Simulation summary

| Formula | Space group | Method | Remark | Result |
|---|---|---|---|---|
| monoclinic ZnAu2SiS3Se | #8 | PET-OMat-S (machine-learned potential) | - | unit cell volume (Z = 2) 378.9 Å³ |
| tetragonal BaSb8 | #123 | r2SCAN+rVV10 | - | volume of the unit cell (Z = 1) 285.4 Å³; volume per atom 31.71 Å³ |
| cubic nickel monoaluminide | #198 | PET-OMat-S (machine-learned potential) | - | volume of the conventional unit cell 98.28 Å³; number of formula units Z 4 |
| YVCo3 | Pmmn | r2SCAN | - | cell volume 614.0 Å³; number of formula units Z 8 |
| rhombohedral AlScLu2O6 | #146 | PBEsol | - | unit cell volume (hexagonal axes, 30 atoms) 348.5 Å³ |
| tetragonal Li2B2O3F2 | #82 | r2SCAN | - | cell volume 586.8 Å³; number of formula units Z 8 |
| rhombohedral MoMn2N | #160 | r2SCAN | doubtful | cell volume V (hexagonal axes) 135.6 Å³; number of atoms in the cell 12 |
| orthorhombic barium bromide | #62 | r2SCAN | - | unit cell volume 414.5 Å³; number of atoms in the cell 12; volume per atom 34.54 Å³ |
| monoclinic WURb2Sb2O12 | #3 | r2SCAN | - | unit-cell volume (Z = 1) 317.3 Å³; volume per atom 17.63 Å³ |
| scheelite zirconium germanate | - | PET-OMat-S (machine-learned potential) | - | cell volume V 258.1 Å³; number of formula units Z 4; volume per atom 10.75 Å³ |
| rhombohedral Zn4Mg3Se7 | #146 | r2SCAN+rVV10 | - | cell volume V (hexagonal axes, Z = 3) 1005 Å³ |
| wurtzite cadmium(II) sulfide | #186 | HSE06 | - | cell volume (4 atoms) 102.0 Å³ |